DFT results

Compound & Space group & Theory & Total magnetic moment [μB per formula unit] \\
\hline
LuTaRu2Ge2 & P-62m & DFT-PBE & 0.00 \\
LiAgF4 & Pbcm & DFT-r2SCAN & 0.00 \\
ThGeSe & I4/mmm & DFT-r2SCAN & 0.00 \\
cubic FeRh$_{7}$ & Fm$\bar{3}$m & DFT-r2SCAN & 0.00 \\